DFT results

With r2SCAN+D4, from the Fermi surface, we obtain for cuprous telluride (Cu2Te) (space group P-3m1, #164) an average Drude plasma frequency of 6.30 eV.